DFT results

Compound & Space group & System & expt. & Method & Remark & Result \\
\hline
copper selenophosphate (Cu$_{3}$PSe$_{4}$) & I-42m & electrons & - & r²SCAN + SOC & The undoped crystal's own electrons and holes change the coefficient by 10 μV/K or more up to 10¹⁸ per cm³ at 300 K, up to 10¹⁹ at 600 K and up to 10²⁰ at 900 K, and the second set's often at heavier doping and lower temperature too. Those values hang on the gap, and on giving electrons and holes the same relaxation time. r2SCAN usually makes a gap too narrow. HSE06 gives these bands a gap of 0.89 eV & highest power factor over relaxation time (300 K) 5.8 ×10¹⁰ W/(m K² s); highest power factor over relaxation time (600 K) 16 ×10¹⁰ W/(m K² s); highest power factor over relaxation time (900 K) 32 ×10¹⁰ W/(m K² s) \\
Hf$_{2}$TiCoV$_{4}$Ge$_{4}$ & Amm2 & at 5 GPa & - & HSE06 hybrid DFT & - & volume 14.9 Å³ per atom \\
β-manganese monosulfide & F-43m & - & - & r2SCAN meta-GGA & - & vibrational free energy (50 K) 37 meV/atom; vibrational free energy (100 K) 34 meV/atom; vibrational free energy (200 K) 17 meV/atom; vibrational free energy (298 K) -11 meV/atom; vibrational free energy (600 K) -136 meV/atom; vibrational free energy (1000 K) -360 meV/atom \\
MgV2O6 & P-31m & - & - & r2SCAN meta-GGA & - & calculated band gap 1.90 eV \\
Ra$_{2}$NiTaO$_{6}$ & Fm-3m & - & - & r²SCAN+U & - & net magnetic moment 0.10 μB per atom \\
HfNbCAs & P6$_{3}$mc & - & - & r2SCAN meta-GGA & - & field gradient Vzz (Hf) 3.67 ×10²¹ V/m²; field gradient's asymmetry (Hf) 0.00; quadrupole coupling size (Hf) 299 MHz; highest NQR line (Hf) 64.1 MHz; field gradient Vzz (Nb) -2.21 ×10²¹ V/m²; field gradient's asymmetry (Nb) 0.00 \\
IrSi2 & Cmce & - & - & r2SCAN meta-GGA & - & elastic constant (C44) 84.3 GPa; elastic constant (C55) 108 GPa; elastic constant (C66) 107 GPa \\
AcCdIO$_{6}$ & P312 & - & - & r2SCAN meta-GGA & - & mean Bader basin volume (Cd) 14.9 Å³; mean Bader basin volume (Ac) 23.4 Å³; mean Bader basin volume (I) 8.4 Å³; mean Bader basin volume (O) 15.2 Å³ \\
GdTi2O5 & Pbam & - & - & r²SCAN+U & - & mean phonon frequency (Gd) 120 cm-1; mean phonon frequency (Ti) 324 cm-1; mean phonon frequency (O) 420 cm-1 \\
SrSn(SO$_{4}$)$_{2}$ & P-3 & - & - & HSE06 hybrid DFT & - & electronic permittivity 2.81; refractive index 1.68; birefringence 0.031; reflectance below the gap 0.064; electronic polarisability 16.7 Å³ per formula unit \\
Pd$_{4}$Se & P-42$_{1}$c & - & band gap = 0 eV (a metal, no gap) & HSE06 hybrid DFT & - & calculated band gap 0.00 eV \\
ZnIn$_{5}$S$_{8}$ & F-43m & - & - & r2SCAN meta-GGA & - & colour CIELAB (L*) 49; colour CIELAB (a*) -1; colour CIELAB (b*) -10; colour CIELAB (C*) 10 \\
Y3PbC & Pm-3m & - & - & r2SCAN meta-GGA & - & share of the positive part of the expansion at 300 K that modes with a negative Grüneisen parameter cancel, by r2SCAN 0.00 %; mean linear thermal expansion at 300 K in the full quasi-harmonic approximation by r2SCAN 9.6 10⁻⁶/K \\
potassium fluoroselenite (KSeO$_{2}$F) & P2$_{1}$/m & - & - & r2SCAN meta-GGA & - & energy above hull 0.0 meV/atom; cohesive energy 3.64 eV/atom; density 3.06 g/cm³ \\
monoclinic LiYO$_{2}$ & P2$_{1}$/c & - & - & r²SCAN shifted to the HSE06 gap & - & refractive index at long wavelengths 1.81; electronic permittivity 3.29; refractive index at 589 nm 1.84; birefringence at long wavelengths 0.023; birefringence at 589 nm 0.026; Abbe number 44 \\
MoRhP$_{2}$ & P6$_{3}$/mmc & - & - & r2SCAN meta-GGA & - & wavelength (dip in reflectance) 650 nm; reflectance (dip in reflectance) 48 % \\
ilmenite-type zinc metagermanate & - & - & - & DD-RSH-CAM with spin-orbit coupling & - & calculated band gap 5.53 eV \\
BaPd$_{2}$In$_{2}$Ga & P4/mmm & - & - & r2SCAN meta-GGA & - & field gradient Vzz (Ga) 14.5 ×10²¹ V/m²; field gradient's asymmetry (Ga) 0.00; quadrupole coupling size (Ga) 59.9 MHz; highest NQR line (Ga) 29.9 MHz \\
bixbyite In2O3 & Ia-3 & C on O's site next to Mo on In's site & - & PBE0 & a level of C_O–Mo_In may be missing & transition level above valence band (+3/+1) 2.29 eV \\
tetragonal tungsten bronze Ba$_{3}$Ta$_{5}$O$_{15}$ & - & - & - & r2SCAN meta-GGA & - & shear modulus 108 GPa; Young's modulus 273 GPa \\
MnFeAl$_{2}$ (010) surface & Pmmm & outermost layer a half layer of Al, subsurface MnFe & - & r2SCAN meta-GGA & - & outer atoms move out from slab middle (Al) -0.12 Å \\
B19 VPt & - & -1.6% uniaxial strain along [010] & - & MACE-MPA-0 (machine-learned potential) & - & lowest optical phonon at the zone centre (negative if imaginary) 76.40 cm⁻¹ \\
BaY$_{4}$In$_{5}$ & P4/mmm & - & - & r2SCAN meta-GGA & - & electrons per atom (filled shells, Ba 5p) 5.9; band centre from the Fermi level (filled shells, Ba 5p) -14.20 eV; electrons per atom (filled shells, Y 4d) 2.1; band centre from the Fermi level (filled shells, Y 4d) -2.01 eV; electrons per atom (filled shells, In 5s) 1.3; band centre from the Fermi level (filled shells, In 5s) -5.67 eV \\
Ba3SrIrO6 & R-3c & - & - & r²SCAN shifted to the HSE06 gap & - & calculated onset above band gap 0.12 eV; onset of direct absorption at 10 per μm 1.57 eV; direct absorption at 589 nm 0.26 per μm; efficiency of an ideal solar cell 0.5 μm thick by direct absorption 17.1 % \\